First-principles data

When Ba₂O₆PdZr (Fm3̄m) is calculated with OFR2, the unit cell volume (40 atoms) is 541.7 Å³.